1. Ca6Au2In (space group Immm): r2SCAN meta-GGA enthalpy of formation -0.6 eV atom⁻¹
2. LiTlTeSe3 (space group No. 63): r2SCAN+rVV10 enthalpy of formation -0.5 eV atom⁻¹